With r2SCAN with HSE06 band edges, we obtain for a silicon-site vacancy (V_Si) in AlCaSiO₄F [C2/c] a charge-state transition level (+2/+1) referenced to the VBM of 1.89 eV, a charge-state transition level (+2/+1) under the CBM of 5.38 eV, a charge-state transition level (+1/0) referenced to the VBM of 2.47 eV and a donor ionization energy (+1/0) of 4.79 eV.
Calculations on SnSr₂N₂ [Cmce] (at 600 K) with DFT-r2SCAN (remark: metallic, and in good metals electrons carry most of the heat; the lattice part leaves out scattering by electrons, so may be too high) yield a lattice thermal conductivity of 1.9 W/m·K, a lattice thermal conductivity κl in the absence of isotopic disorder of 1.9 W/m·K, a lattice thermal conductivity at a crystallite size of 100 nm of 1.5 W/m·K, a phonon thermal diffusivity Dph of 0.95 mm²/s, a ρc_v of 1.98 MJ/(m³ K) and an anharmonic linewidth/frequency (heat-capacity-weighted, %) of 4.5.
With HSEsol, we obtain for ReW₅MnLa₃O₂₄ [P1] (remark: the magnetic order is undecided) a maximum local magnetic moment of 4.29 μB, a magnetic polarization J of 0.12 T and an energy change from FM to the most stable non-FM ordering of 0.0 meV per magnetic atom.
Calculations on Ca2YNi9 [R-3m] with DFT-r2SCAN yield a magnetic moment of 0.2 μB per atom.
Calculations on Nb₂N₂SO [P1̄] with DFT-HSE06 yield a cell volume per atom of 12 Å³ per atom.
With MACE-MPA-0 (machine-learned potential), we obtain for GaCu₃Sr [I4mm] a lowest zone-center optical phonon frequency (negative if imaginary) of 38.45 cm-1.
With DFT-r2SCAN, we obtain for ScSrCsF₆ [Imma] a distance between the nearest scandium and fluorine atoms of 1.99 Å, a distance between the nearest strontium and fluorine atoms of 2.36 Å and a distance between the nearest cesium and fluorine atoms of 3.05 Å.
With DFT-r2SCAN, we obtain for LaAs₂P [Pm] a 11 component of the elastic stiffness tensor in Voigt notation of 115 GPa, a 12 component of the elastic stiffness tensor in Voigt notation of 46.2 GPa, a 13 component of the elastic stiffness tensor in Voigt notation of 43.1 GPa, a 22 component of the elastic stiffness tensor in Voigt notation of 122 GPa, a 23 component of the elastic stiffness tensor in Voigt notation of 29.1 GPa and a 33 component of the elastic stiffness tensor in Voigt notation of 125 GPa.